First-principles data

| Crystal | Space group | Case | Theory | Result |
|---|---|---|---|---|
| CsAsO₂ (cesium metaarsenite) | #9 | gap: G0W0 | the Bethe-Salpeter equation (on r2SCAN's bands) | BSE binding energy of the lowest singlet exciton 1.252 eV; energy of the first bright exciton relative to the lowest singlet exciton 0.000 meV; total oscillator strength per unit volume of the lowest-energy bright exciton 2.43 per nm³; first bright exciton's oscillator strength in its most strongly absorbed polarisation 7.3 per nm³; energy of the lowest singlet exciton relative to the lowest triplet 513.8 meV |
| 3R-AgScO₂ | - | - | the Bethe-Salpeter equation (on r2SCAN's bands) | BSE binding energy of the lowest singlet exciton 0.348 eV; energy of the first bright exciton relative to the lowest singlet exciton 0.000 meV; energy difference ΔE between the first non-dark singlet state and the lowest singlet state 0.000 meV; total oscillator strength per unit volume of the lowest-energy bright exciton 10.36 per nm³; first bright exciton's oscillator strength in its most strongly absorbed polarisation 15.5 per nm³; energy of the lowest singlet exciton relative to the lowest triplet 82.5 meV |